Simulation summary

Compound, Symmetry, Method, Plasma frequency [eV], rms Fermi velocity ⟨v_F²⟩^(1/2) [×10⁵ m/s], Product of resistivity and mean free path [×10⁻¹⁶ Ω m²], Lowest plasma frequency ωp [eV], ħω_p (max) [eV], Resistivity–mean free path product along the best axis [×10⁻¹⁶ Ω m²]
SrCaRhCu, Amm2, DFT (r2SCAN), 2.07, 3.33, 42.9, 1.90, 2.17, 34.1